Calculated properties

r²SCAN+U gives Cr2VO5 (I41/amd) an energy above the convex hull of 84 meV per atom and a density of 4.11 g/cm3.
r²SCAN+SOC predicts that holes in Ca3Ga2As4 (Pnnm) (remark: The undoped crystal's own electrons and holes change the coefficient by 10 μV/K or more up to 10¹⁸ per cm³ at 600 K and up to 10¹⁹ at 900 K, and the second set's often at heavier doping and lower temperature too. Those values, of which some even have their sign reversed, hang on the gap, and on giving electrons and holes the same relaxation time. r2SCAN usually makes a gap too narrow. HSE06 gives these bands a gap of 0.77 eV) has a maximum PF/τ at room temperature with a Seebeck coefficient of at least 100 μV/K in magnitude of 3.2 ×10¹⁰ W/(m K² s), a maximum PF/τ at 600 K with a Seebeck coefficient of at least 100 μV/K in magnitude of 10 ×10¹⁰ W/(m K² s) and a maximum PF/τ at 900 K with a Seebeck coefficient of at least 100 μV/K in magnitude of 22 ×10¹⁰ W/(m K² s).
r²SCAN+U+rVV10 gives the lithium manganese bromide Li2MnBr6 (R-3) a spontaneous magnetization of 0.16 T.
HSE predicts that substitutional Mg on the Cu site (Mg_Cu) in yttrium copper selenide YCuSe2 (C2/m) has a donor level (1+/0) above Ev of 1.91 eV and a donor level (1+/0) below Ec of 0.06 eV.